When monoclinic SnK2Br6 is calculated with PET-OMAD-S (machine-learned potential), the unit-cell volume (Z = 2) is 586.1 Å³. When WLaN3 (space group P2_1/m) is calculated with MS0, the unit cell volume (Z = 2) is 168.1 Å³ and the volume per atom is 16.81 Å³. We ran r2SCAN-L on CdZn3S4 (space group P-4m2) and found that its unit cell volume (8 atoms) is 167.8 Å³. When BiNiSc2 (space group Amm2) is calculated with HSE06 hybrid DFT, the cell volume is 168.3 Å³ and the number of formula units Z is 2. We ran DFT-LDA on MoTaN2 (space group P-3m1) and found that its unit cell volume (4 atoms) is 40.03 Å³. We ran MACE-MPA-0 (machine-learned potential) on Mg3SeTe2 (space group P3m1) and found that its unit cell volume is 190.7 Å³ and its number of atoms in the cell is 6. When body-centered cubic Mo is calculated with r2SCAN meta-GGA, the unit cell volume is 31.36 Å³, the number of atoms in the cell is 2 and the volume per atom is 15.68 Å³. When CuRhIr2 (space group P4mm) is calculated with optB88-vdW, the cell volume (Z = 1) is 55.68 Å³. When W2SSe3 (space group P3m1) is calculated with optB88-vdW, the cell volume V is 124.2 Å³ and the number of formula units Z is 1. We ran r2SCAN+rVV10 on 1T-ZrTe2 and found that its volume of the unit cell is 92.73 Å³ and its number of atoms in the cell is 3. We ran DFT (PBEsol) on ZnNiY2 (space group P4/mmm) and found that its unit cell volume is 80.48 Å³ and its number of formula units Z is 1. When RhAg2O2F (space group P-3m1) is calculated with SOGGA11, the cell volume is 81.14 Å³ and the number of atoms in the cell is 6. We ran r2SCAN meta-GGA on Zn3PdSc4 (space group P4/mmm) and found that its unit cell volume (Z = 1) is 146.6 Å³. We ran r2SCAN meta-GGA on Co5Zr4Mg (space group P4/mmm) and found that its cell volume is 161.4 Å³, its number of formula units Z is 1 and its volume per atom is 16.14 Å³. When TiN (space group P-6m2) is calculated with DFT (PBEsol), the unit cell volume (2 atoms) is 19.11 Å³. When ZnN4H8Br2 (space group C2/m) is calculated with r2SCAN meta-GGA, the unit cell volume (Z = 2) is 309.5 Å³ and the volume per atom is 10.32 Å³. When ZrNi8 (space group I4/mmm) is calculated with SevenNet-0 (machine-learned potential), the cell volume is 211.3 Å³ and the number of atoms in the cell is 18. When CrBaKO3 (space group Cmce) is calculated with PBE+U, the conventional cell volume is 896.6 Å³, the number of formula units Z is 8 and the volume per atom is 18.68 Å³. We ran r2SCAN meta-GGA on Y2C (space group P6_3/mmc) and found that its unit cell volume is 139.6 Å³ and its number of atoms in the cell is 6. We ran r2SCAN meta-GGA on Np2MnCuO8 (space group Cmmm) and found that its cell volume (24 atoms) is 291.1 Å³ and its volume per atom is 12.13 Å³. When ordered In0.2Al0.8N (space group Imm2) is calculated with r2SCAN meta-GGA, the unit-cell volume is 225.9 Å³ and the number of atoms in the cell is 20. When Au4Pt7Ti3 (space group Cmmm) is calculated with r2SCAN meta-GGA, the volume of the unit cell (28 atoms) is 441.0 Å³. When CaCl2-type CaBr2 is calculated with r2SCAN-L, the unit-cell volume (Z = 2) is 195.0 Å³. When SiP2O7 (space group Pa-3) is calculated with rVV10, the cell volume V (40 atoms) is 458.8 Å³.